Simulation summary

## HfSe2S (P21/m, #11)
r²SCAN+rVV10 shifted to the HSE06 gap results
computed absorption onset energy minus bandgap: 0.51 eV
photon energy at which the direct absorption coefficient reaches 10 μm⁻¹: 2.58 eV
coefficient of direct absorption for 589 nm light: 5.9 per μm
η_max of an ideal 0.5 μm thick solar cell (direct transitions only): 19.1 %

## C10H14F6N2O4V2 (P-1, #2)
r²SCAN+rVV10 shifted to the HSE06 gap results
computed absorption onset energy minus bandgap: 0.02 eV
photon energy at which the direct absorption coefficient reaches 10 μm⁻¹: 5.38 eV
coefficient of direct absorption for 589 nm light: 0.00 per μm
η_max of an ideal 0.5 μm thick solar cell (direct transitions only): 5.9 %

## Cd3KRbO4 (Cm, #8)
r²SCAN shifted to the HSE06 gap results
computed absorption onset energy minus bandgap: 0.04 eV
photon energy at which the direct absorption coefficient reaches 10 μm⁻¹: 2.57 eV
coefficient of direct absorption for 589 nm light: 5.7 per μm
η_max of an ideal 0.5 μm thick solar cell (direct transitions only): 26.6 %

## RbSbSeS (P-1)
r²SCAN+rVV10 shifted to the HSE06 gap results
computed absorption onset energy minus bandgap: 0.13 eV
photon energy at which the direct absorption coefficient reaches 10 μm⁻¹: 2.83 eV
coefficient of direct absorption for 589 nm light: 0.00 per μm
η_max of an ideal 0.5 μm thick solar cell (direct transitions only): 14.0 %

## RuNiKCl6 (P312, #149)
r²SCAN+U+rVV10 shifted to the HSE06 gap results
computed absorption onset energy minus bandgap: 0.10 eV
photon energy at which the direct absorption coefficient reaches 10 μm⁻¹: 3.78 eV
coefficient of direct absorption for 589 nm light: 0.00 per μm
η_max of an ideal 0.5 μm thick solar cell (direct transitions only): 10.4 %

## YZnPO (R-3m)
r²SCAN shifted to the HSE06 gap results
computed absorption onset energy minus bandgap: 0.66 eV
photon energy at which the direct absorption coefficient reaches 10 μm⁻¹: 3.39 eV
coefficient of direct absorption for 589 nm light: 0.038 per μm
η_max of an ideal 0.5 μm thick solar cell (direct transitions only): 9.5 %

## Ca2ZnSb2 (Pnma)
r²SCAN+rVV10 shifted to the HSE06 gap results
computed absorption onset energy minus bandgap: 0.33 eV
photon energy at which the direct absorption coefficient reaches 10 μm⁻¹: 2.21 eV
coefficient of direct absorption for 589 nm light: 6.6 per μm
η_max of an ideal 0.5 μm thick solar cell (direct transitions only): 12.4 %

## SrAsS3 (P1)
r²SCAN+rVV10 shifted to the HSE06 gap results
computed absorption onset energy minus bandgap: 0.11 eV
photon energy at which the direct absorption coefficient reaches 10 μm⁻¹: 3.17 eV
coefficient of direct absorption for 589 nm light: 0.00 per μm
η_max of an ideal 0.5 μm thick solar cell (direct transitions only): 9.3 %

## PdRb5PoO2 (P4/mmm, #123)
r²SCAN+rVV10 shifted to the HSE06 gap results
computed absorption onset energy minus bandgap: 1.09 eV
photon energy at which the direct absorption coefficient reaches 10 μm⁻¹: 2.87 eV
coefficient of direct absorption for 589 nm light: 0.034 per μm
η_max of an ideal 0.5 μm thick solar cell (direct transitions only): 4.0 %

## ScTl3Sb2Se6 (C2/m, #12)
r²SCAN+rVV10 shifted to the HSE06 gap results
computed absorption onset energy minus bandgap: 0.59 eV
photon energy at which the direct absorption coefficient reaches 10 μm⁻¹: 1.86 eV
coefficient of direct absorption for 589 nm light: 26 per μm
η_max of an ideal 0.5 μm thick solar cell (direct transitions only): 17.4 %

## CaIn2Te4 (I-4)
r²SCAN+rVV10 shifted to the HSE06 gap results
computed absorption onset energy minus bandgap: 0.19 eV
photon energy at which the direct absorption coefficient reaches 10 μm⁻¹: 2.88 eV
coefficient of direct absorption for 589 nm light: 0.00 per μm
η_max of an ideal 0.5 μm thick solar cell (direct transitions only): 12.5 %

## C10H10BCl2F4Mo (Pmmn, #59)
r²SCAN+rVV10 shifted to the HSE06 gap results
computed absorption onset energy minus bandgap: 0.01 eV
photon energy at which the direct absorption coefficient reaches 10 μm⁻¹: 3.70 eV
coefficient of direct absorption for 589 nm light: 0.00 per μm
η_max of an ideal 0.5 μm thick solar cell (direct transitions only): 1.7 %

## TcYbSi2O7 (C2, #5)
r²SCAN shifted to the HSE06 gap results
computed absorption onset energy minus bandgap: 0.04 eV
photon energy at which the direct absorption coefficient reaches 10 μm⁻¹: 1.06 eV

## NbTlLiCl6 (P-31c, #163)
r²SCAN+rVV10 shifted to the HSE06 gap results
computed absorption onset energy minus bandgap: 0.09 eV
photon energy at which the direct absorption coefficient reaches 10 μm⁻¹: 1.70 eV
coefficient of direct absorption for 589 nm light: 0.00 per μm
η_max of an ideal 0.5 μm thick solar cell (direct transitions only): 13.6 %

## Sc2Se3 (R-3m)
r²SCAN+rVV10 shifted to the HSE06 gap results
computed absorption onset energy minus bandgap: 0.75 eV
photon energy at which the direct absorption coefficient reaches 10 μm⁻¹: 2.92 eV
coefficient of direct absorption for 589 nm light: 0.00 per μm
η_max of an ideal 0.5 μm thick solar cell (direct transitions only): 5.5 %

## UPr2Sr3P6 (C2/m, #12)
r²SCAN+rVV10 shifted to the HSE06 gap results
remark: 4f levels left out
computed absorption onset energy minus bandgap: 0.08 eV
photon energy at which the direct absorption coefficient reaches 10 μm⁻¹: 1.61 eV
coefficient of direct absorption for 589 nm light: 31 per μm
η_max of an ideal 0.5 μm thick solar cell (direct transitions only): 30.1 %

## IrSi3P3 (P1, #1)
r²SCAN shifted to the HSE06 gap results
computed absorption onset energy minus bandgap: 0.62 eV
photon energy at which the direct absorption coefficient reaches 10 μm⁻¹: 2.33 eV
coefficient of direct absorption for 589 nm light: 0.71 per μm
η_max of an ideal 0.5 μm thick solar cell (direct transitions only): 13.3 %

## C4H12AgNSe5 (Cc, #9)
r²SCAN+rVV10 shifted to the HSE06 gap results
computed absorption onset energy minus bandgap: 0.06 eV
photon energy at which the direct absorption coefficient reaches 10 μm⁻¹: 2.40 eV
coefficient of direct absorption for 589 nm light: 0.84 per μm
η_max of an ideal 0.5 μm thick solar cell (direct transitions only): 20.9 %

## CuAgFr2F6 (I4/mmm, #139)
r²SCAN shifted to the HSE06 gap results
computed absorption onset energy minus bandgap: 0.24 eV
photon energy at which the direct absorption coefficient reaches 10 μm⁻¹: 2.13 eV
η_max of an ideal 0.5 μm thick solar cell (direct transitions only): 18.1 %

## C10H6N4O5Zn (P-1)
r²SCAN+rVV10 shifted to the HSE06 gap results
computed absorption onset energy minus bandgap: 0.03 eV
photon energy at which the direct absorption coefficient reaches 10 μm⁻¹: 3.12 eV
coefficient of direct absorption for 589 nm light: 0.00 per μm
η_max of an ideal 0.5 μm thick solar cell (direct transitions only): 9.1 %

## TiGaNa2Cl6 (P1, #1)
r²SCAN+U+rVV10 shifted to the HSE06 gap results
computed absorption onset energy minus bandgap: 0.22 eV
photon energy at which the direct absorption coefficient reaches 10 μm⁻¹: 3.89 eV
coefficient of direct absorption for 589 nm light: 0.00 per μm
η_max of an ideal 0.5 μm thick solar cell (direct transitions only): 7.8 %

## Cu2CeLaO2Te2 (P4mm, #99)
r²SCAN shifted to the HSE06 gap results
computed absorption onset energy minus bandgap: 0.02 eV
photon energy at which the direct absorption coefficient reaches 10 μm⁻¹: 3.52 eV
coefficient of direct absorption for 589 nm light: 0.00 per μm
η_max of an ideal 0.5 μm thick solar cell (direct transitions only): 12.8 %

## UBa2LiTe5 (Cmc21, #36)
r²SCAN+rVV10 shifted to the HSE06 gap results
computed absorption onset energy minus bandgap: 0.18 eV
photon energy at which the direct absorption coefficient reaches 10 μm⁻¹: 1.29 eV
coefficient of direct absorption for 589 nm light: 19 per μm
η_max of an ideal 0.5 μm thick solar cell (direct transitions only): 11.0 %

## NaGeAsSe3 (P21/m)
r²SCAN+rVV10 shifted to the HSE06 gap results
computed absorption onset energy minus bandgap: 0.21 eV
photon energy at which the direct absorption coefficient reaches 10 μm⁻¹: 1.76 eV
coefficient of direct absorption for 589 nm light: 19 per μm
η_max of an ideal 0.5 μm thick solar cell (direct transitions only): 26.4 %